1. Pd$_3$SnO$_6$ (Cmmm, No. 65): DFT-HSE06 sizes of the largest moments within atomic spheres (Pd) 0.70 μB